Simulation summary

* CoNi3 (space group I4/mmm): DFT-r2SCAN DOS at EF 0.93 per eV per atom
* WRh9Ga2 (space group #123): DFT-r2SCAN DOS at EF 0.91 per eV per atom
* La5YAu6 (space group #71): DFT-r2SCAN DOS at EF 0.72 per eV per atom
* VRh5In4 (space group #123): DFT-r2SCAN DOS at EF 0.54 per eV per atom
* UPt (space group #63): DFT-r2SCAN DOS at EF 1.18 per eV per atom
* Ba6MgZn (space group #139): DFT-r2SCAN DOS at EF 0.87 per eV per atom
* Y4InTe3 (space group Cmmm): r2SCAN+rVV10 DOS at EF 0.39 per eV per atom
* Zr3Co2AuAl3 (space group #189): DFT-r2SCAN DOS at EF 0.21 per eV per atom
* Sc2Hf2Sn2N (space group #139): DFT-r2SCAN DOS at EF 0.66 per eV per atom
* CaPtGa3 (space group #63): DFT-r2SCAN DOS at EF 0.24 per eV per atom
* Pd15PtCu4 (space group #123): DFT-r2SCAN DOS at EF 1.12 per eV per atom
* CaAu3Bi (space group #63): DFT-r2SCAN DOS at EF 0.43 per eV per atom
* MgNiAs (space group P4/nmm): DFT-r2SCAN DOS at EF 0.51 per eV per atom
* Ca2PdAu3Al4 (space group P-4m2): DFT-r2SCAN DOS at EF 0.45 per eV per atom
* IrPt3Sn4 (space group P2/m): DFT-r2SCAN DOS at EF 0.39 per eV per atom
* Sc2SeS (space group #160): DFT-r2SCAN DOS at EF 0.14 per eV per atom
* Sr4Pd3Ge (space group #25): DFT-r2SCAN DOS at EF 0.47 per eV per atom
* Th2Ni4ZnSi3 (space group P-4m2): DFT-r2SCAN DOS at EF 0.65 per eV per atom
* TiVRh6 (space group P4/mmm): DFT-r2SCAN DOS at EF 0.58 per eV per atom
* Sr6Sn2Si (space group #189): DFT-r2SCAN DOS at EF 0.016 per eV per atom
* Mg3Pt2Zn4 (space group #164): DFT-r2SCAN DOS at EF 0.24 per eV per atom
* hollandite KIr4O8 (space group #12): DFT-r2SCAN DOS at EF 0.28 per eV per atom
* MnPd6Sb (space group P4/mmm): DFT-r2SCAN DOS at EF 0.49 per eV per atom
* VMnCoIr (space group #47): DFT-r2SCAN DOS at EF 0.48 per eV per atom